{"compound": "Tl₂ZrI₂Br₄", "space_group": "C2/m, No. 12", "method": "r2SCAN+rVV10 shifted to the HSE06 gap", "refractive index at long wavelengths": 2.24, "electronic permittivity": 5.03, "refractive index at 589 nm": 2.39, "birefringence at long wavelengths": 0.024, "birefringence at 589 nm": 0.044, "Abbe number": 10}